formula & symmetry & functional & remark & result \\
\hline
LiNi3C & Pm-3m & MS-PBEl & - & volume of the conventional unit cell 52.13 Å³; number of formula units Z 1 \\
rock salt GaN & Fm-3m & DFT-PBEsol & - & volume of the unit cell (Z = 4) 75.30 Å³ \\
Tl$_2$InGaSe$_4$ & I-42m & SevenNet-0 (machine-learned potential) & - & unit cell volume (16 atoms) 461.7 Å³; volume per atom 28.85 Å³ \\
Zr$_2$Ag$_2$Al & P-3m1 & DFT-r2SCAN & - & cell volume V (Z = 1) 97.60 Å³ \\
Pr$_5$CoSb$_2$ & Pnma & r²SCAN+rVV10 & - & volume of the unit cell 944.6 Å³; number of atoms in the cell 32 \\
NiSnF$_6$ & R-3 & PBEsol+U & - & volume of the unit cell (hexagonal axes) 302.8 Å³; number of atoms in the cell 24; volume per atom 12.62 Å³ \\
AgGa$_4$AlSe$_8$ & P-42m & MACE-MPA-0+D3(BJ) (machine-learned potential) & - & unit cell volume (14 atoms) 339.2 Å³ \\
BaSr$_2$Si$_6$ & R-3 & PET-OMAD-S (machine-learned potential) & - & volume of the conventional unit cell (hexagonal axes, 27 atoms) 629.9 Å³; volume per atom 23.33 Å³ \\
Nb$_4$RuAlC$_2$ & P-6m2 & DFT-PBEsol & - & cell volume V (8 atoms) 111.5 Å³ \\
VZn$_2$Al & P4/mmm & revTPSS & - & unit-cell volume (4 atoms) 54.20 Å³ \\
Pd$_5$Si & Cm & DFT-r2SCAN & - & volume of the conventional unit cell 175.3 Å³; number of formula units Z 2; volume per atom 14.61 Å³ \\
BeB2 & F-43m & DFT-HSE06 & - & cell volume 79.20 Å³; number of atoms in the cell 12; volume per atom 6.600 Å³ \\
TiPt$_3$Al$_8$ & C222 & EAM (force field) & doubtful: it relaxed to a cell whose proportions differ from the given one's by over 8% & unit-cell volume 419.2 Å³; number of formula units Z 2 \\
KInGeTe$_4$ & I-4 & r²SCAN+rVV10 & - & unit cell volume 515.8 Å³; number of formula units Z 2 \\
TaHfC$_2$ & P-3m1 & PET-OMAD-S (machine-learned potential) & - & unit cell volume (4 atoms) 48.54 Å³; volume per atom 12.13 Å³ \\
HfN & P6$_3$/mmc & optB86b-vdW & - & cell volume (Z = 2) 47.87 Å³ \\
Ba2Pt2GaSn3 & Cm & DFT-r2SCAN & - & cell volume V (Z = 2) 425.8 Å³ \\
Zr$_3$Ni$_4$Sb$_4$ & P-43m & DFT-r2SCAN & - & unit cell volume 222.2 Å³; number of formula units Z 1 \\
Ge$_2$Sn$_4$Se$_5$Te & P3m1 & DFT-r2SCAN & - & cell volume V 326.7 Å³; number of atoms in the cell 12; volume per atom 27.22 Å³ \\
Cs$_2$RbAsF$_6$ & Fm-3m & WC & - & volume of the conventional unit cell 841.3 Å³; number of formula units Z 4 \\
SrV$_4$O$_8$ & C2/m & PBE+U & - & unit cell volume (26 atoms) 373.4 Å³; volume per atom 14.36 Å³ \\
Co$_2$NaF$_6$ & P312, No. 149 & r²SCAN+U & - & cell volume V (9 atoms) 104.8 Å³ \\
Ba5Sb2Te4 & R-3m & optB86b-vdW & - & cell volume (hexagonal axes, Z = 3) 1351 Å³; volume per atom 40.95 Å³ \\
HfNbCN & P3m1 & DFT-PBEsol & - & cell volume (Z = 1) 44.78 Å³; volume per atom 11.19 Å³ \\
CdGa$_2$S$_4$ & C2 & SevenNet-0 (machine-learned potential) & - & unit cell volume 330.9 Å³; number of formula units Z 2 \\
Hf$_2$S$_3$Te & Pm & optB88-vdW & - & volume of the conventional unit cell 150.3 Å³; number of formula units Z 1 \\
AlMo5 & Cmmm & HISS & - & cell volume V 182.4 Å³; number of atoms in the cell 12; volume per atom 15.20 Å³ \\
BiCrO$_4$F & C2/m & r²SCAN+U & - & volume of the unit cell 447.7 Å³; number of formula units Z 4 \\
Sc$_3$PdCu$_2$Zn$_3$ & P-62m & SevenNet-0 (machine-learned potential) & - & unit-cell volume 151.4 Å³; number of formula units Z 1; volume per atom 16.82 Å³ \\
Fe$_7$Co$_4$Si$_5$ & Amm2 & DFT-r2SCAN & - & unit-cell volume (32 atoms) 340.5 Å³; volume per atom 10.64 Å³ \\
FrTlS$_4$ & P1 & r²SCAN+rVV10 & - & cell volume V (6 atoms) 183.7 Å³ \\
Y3BiO4SeS & Amm2 & DFT-PBEsol & - & volume of the unit cell (Z = 2) 339.2 Å³; volume per atom 16.96 Å³ \\